DFT results

Task: estimate the r²SCAN with HSE06 band edges result for fluorine at the oxygen position in ordered Mg₀.₇₅Cd₀.₁₂₅Zn₀.₁₂₅O in P4/mmm, tetragonal (site 2e at 0 0.5 0.5, in the growth that favours it most) (remark: further charges may be stable).
Answer: midgap formation energy 0.94 eV

Task: estimate the r²SCAN with HSE06 band edges result for lithium at the zinc position in ZnBeSe₂ in I-42d, tetragonal (in the growth that favours it most) (remark: further charges may be stable).
Answer: midgap formation energy -0.48 eV

Q: What does r²SCAN+rVV10 with HSE06 band edges give for As on Te's site in monoclinic GaTe in C2/m (site 4i at 0.34 0 0.32, in the growth that favours it most)?
A: The midgap formation energy is 0.29 eV.

Q: What does r²SCAN with HSE06 band edges give for aluminum at the zirconium position in ZrF₄ in P2₁/c, monoclinic (in the growth that favours it most) (remark: further charges may be stable)?
A: The midgap formation energy is 1.46 eV.

Q: What does r²SCAN+rVV10 with HSE06 band edges give for aluminum at the magnesium position in ordered Mg₀.₂₅Cd₀.₇₅Te in I-42m, tetragonal (in the growth that favours it most)?
A: The midgap formation energy is -0.10 eV.

Q: What does r²SCAN with HSE06 band edges give for interstitial H in Zn3P2S8 in P-4n2 (in the growth that favours it most)?
A: The midgap formation energy is 1.48 eV.

Task: estimate the r²SCAN+rVV10 with HSE06 band edges result for an aluminum interstitial in Sr₃AlAs₃ in Cmce, orthorhombic (in the growth that favours it most).
Answer: midgap formation energy 1.84 eV

Q: What does r²SCAN with HSE06 band edges give for Be on B's site in CuBO2 in I-42d (in the growth that favours it most) (remark: further charges may be stable; Its formation energy is below zero at every Fermi level, so either the crystal takes up this defect in bulk, or a competing phase that would limit it isn't listed)?
A: The midgap formation energy is -1.19 eV.

Task: estimate the r²SCAN+rVV10 with HSE06 band edges result for a magnesium vacancy in ordered KMgAs₀.₅P₀.₅ in P4mm, tetragonal (in the growth that favours it most).
Answer: midgap formation energy 1.59 eV

Q: What does r²SCAN+rVV10 with HSE06 band edges give for fluorine at the selenium position in In₂Se₂S in I4₁md, tetragonal (in the growth that favours it most) (remark: further charges may be stable)?
A: The midgap formation energy is 0.94 eV.

Task: estimate the r²SCAN with HSE06 band edges result for a magnesium vacancy in Mg₆Se₅S in C2/m, monoclinic (site 8j at 0.24 0.34 0.75, in the growth that favours it most).
Answer: midgap formation energy 0.23 eV

Task: estimate the r²SCAN with HSE06 band edges result for magnesium at the lanthanum position in LaY₇O₁₂ in C2/c, monoclinic (in the growth that favours it most).
Answer: midgap formation energy 0.54 eV